Calculated properties

| Compound | Symmetry | Method | Remark | Result |
|---|---|---|---|---|
| Rb2YBiS4 | No. 10 | r2SCAN+rVV10 | - | field gradient Vzz (Y) 2.33 ×10²¹ V/m²; field gradient's asymmetry (Y) 0.08; field gradient Vzz (Bi) 3.37 ×10²¹ V/m²; field gradient's asymmetry (Bi) 0.17; quadrupole coupling size (Bi) 34.4 MHz; highest NQR line (Bi) 5.71 MHz |
| AlSi2C2N | No. 36 | r2SCAN+rVV10 | - | shear modulus 170 GPa; Young's modulus 405 GPa |
| La2Ni3PtSi4 | No. 115 | r2SCAN meta-GGA | metallic, and in good metals electrons carry most of the heat | bulk over shear modulus 2.14; longitudinal sound speed 5.32 km/s; transverse sound speed 2.85 km/s; mean sound speed 3.19 km/s; Debye temperature 372 K; minimum lattice thermal conductivity 0.94 W/(m K) |
| La6RhPt5 | No. 12 | r2SCAN meta-GGA | - | wavelength (dip in reflectance) 480 nm; reflectance (dip in reflectance) 34 % |
| CaPr2BeO5 | No. 33 | DD-RSH-CAM | 4f levels left out | calculated band gap 6.7 eV |
| CuZnGePN4 | No. 82 | HSE06 hybrid DFT | - | calculated least direct gap 3.32 eV; calculated band gap with spin-orbit coupling 2.59 eV; density 5.74 g/cm³; energy above competing phases 21 meV/atom |
| KAu(SO4)2 | No. 2 | r2SCAN meta-GGA | - | distance to the next valence band 0.24 eV |
| Rh3Sn | No. 139 | r2SCAN meta-GGA | - | states at the Fermi level per eV per atom of its element (Rh 4d) 1.07; states at the Fermi level per eV per atom of its element (Sn 5s) 0.042; states at the Fermi level per eV per atom of its element (Sn 5p) 0.15 |